compound & space group & system & method & remark & result \\
\hline
vysotskite (palladium(II) sulfide) & #84 & - & r2SCAN & - & bulk modulus 124 GPa \\
rutile titania & - & complex of hydrogen in an interstitial position and an oxygen-site vacancy ($\mathrm{H_{i}}$–$\mathrm{V_{O}}$) & HSE06 & sensitive to the host's soft mode; the atom fills the vacancy & pairing energy for ($\mathrm{V_{O}}$-$\mathrm{H_{i}}$)$^{•}$ formed from $\mathrm{V_{O}}^{•}$ + $\mathrm{H_{i}}^{×}$ (positive means attraction) 0.81 eV; pairing energy for ($\mathrm{V_{O}}$-$\mathrm{H_{i}}$)$^{×}$ formed from $\mathrm{V_{O}}^{×}$ + $\mathrm{H_{i}}^{×}$ (positive means attraction) 0.80 eV \\
sodium lanthanum bismuth telluride Na$_{2}$LaBiTe$_{4}$ & #10 & - & r²SCAN shifted to the HSE06 gap with spin–orbit coupling & - & index of refraction at 589 nm almost perpendicular to the ab-plane 3.79; refractive index n$_{b}$ at 589 nm 4.63; n(589 nm) at 5° from the a axis 4.62 \\
yttrium gallium germanide YGaGe & #194 & fixed YSiGe cell & HSE06 & doubtful & density of states within about 0.2 eV of the Fermi energy 0.169 states/eV per atom \\
calcium lead chloride CaPbCl$_{4}$ & #123 & - & SevenNet-0 (machine-learned potential) & without LO-TO splitting & maximum zone-center phonon frequency (no LO-TO splitting) 202 1/cm \\
P4 Sb1 Sr8 & #12 & - & r²SCAN+rVV10 & - & elastic shear modulus 10.6 GPa; Young modulus 27.5 GPa; Poisson ratio (ν) 0.29; density ρ 2.96 g/cm^3; K 21.1 GPa; elastic anisotropy index Aᵁ 0.75 \\
Ni1 S1 Se2 Y4 & #10 & - & r2SCAN & - & nearest-neighbour Y–Ni distance 2.71 angstrom; nearest-neighbour Y–S distance 2.79 angstrom; nearest-neighbour Y–Se distance 2.89 angstrom \\
gallium tin selenide GaSnSe & #166 & - & r²SCAN+rVV10 & metallic, and in good metals electrons carry most of the heat & Pugh ratio (K/G) 2.04; longitudinal sound velocity 2.95 km s⁻¹; speed of sound (transverse waves) 1.61 km s⁻¹; average sound velocity 1.79 km s⁻¹; Θ$_{D}$ 175 K; amorphous limit of the lattice thermal conductivity 0.37 W/m-K \\
Rh$_{2}$Pt$_{6}$Cu intermetallic & #12 & - & r2SCAN & - & η$_{Q}$(Rh) 0.12; V$_{zz}$(Cu) -1.02 ×10²¹ V/m²; η$_{Q}$(Cu) 0.62; magnitude of the Cu quadrupole coupling constant 5.42 MHz; Cu NQR frequency ν$_{NQR}$ (highest line) 2.88 MHz \\
Ba$_{3}$SrAg$_{2}$ intermetallic & #12 & - & r2SCAN & - & η$_{Q}$(Sr) 0.10 \\
C1 F2 La4 N1 & #10 & - & r2SCAN & - & single-crystal elastic constant C44 53.3 GPa; single-crystal elastic constant C55 52.6 GPa; single-crystal elastic constant C66 51.3 GPa; single-crystal elastic constant C15 -15.2 GPa; single-crystal elastic constant C25 14.7 GPa; single-crystal elastic constant C35 0.0 GPa \\
Lu1 S1 Si1 & #129 & - & MACE-MPA-0 (machine-learned potential) & - & largest normal-mode wavenumber at the simulation cell's Brillouin-zone center 296.9 1/cm \\
BaAgO2 & P4/mmm & - & r2SCAN & - & plasma frequency 4.26 eV; √⟨v_F²⟩ 8.85 ×10⁵ m/s; figure of merit ρ$_{0λ}$ 24.0 ×10⁻¹⁶ Ω m²; plasma frequency along the direction where it is lowest 0.41 eV; largest principal plasma frequency 5.21 eV; ρλ along the most favorable axis 16.0 ×10⁻¹⁶ Ω m² \\
Ag1 Cu1 Hf1 Sn4 Zr1 & #6 & superlattice with a 2 + 2 repeat & r2SCAN & - & density ρ 9.196 g/cm^3; avg. NN distance r$_{NN}$ 2.838 angstrom; lattice parameter a 8.339 angstrom; b lattice parameter 4.159 angstrom; c 9.536 angstrom; β (conventional cell) 90.20 degrees \\
calcium ferrite-type magnesium aluminum oxide & - & at T = 300 K & r2SCAN & - & median mean free path of heat-carrying phonons 11 nm; median v$_{g}$ (heat carriers) 4.9 km s⁻¹; median relaxation time τ of the heat carriers 2.3 ps \\
lithium silver rhodium chloride LiAgRhCl$_{6}$ & #163 & - & r2SCAN & - & mean atoms-in-molecules (AIM) charge on Li 0.91 e; mean atoms-in-molecules (AIM) charge on Ag 0.78 e; mean atoms-in-molecules (AIM) charge on Rh 1.11 e; mean atoms-in-molecules (AIM) charge on Cl -0.47 e \\